Simulation summary

At the r²SCAN level, CaLaNi17 (space group R3m) shows a states at the Fermi level per eV per atom of its element (Ca 3d) of 0.12, a states at the Fermi level per eV per atom of its element (La 5d) of 0.22, a states at the Fermi level per eV per atom of its element (La 4f) of 0.038 and a states at the Fermi level per eV per atom of its element (Ni 3d) of 0.95.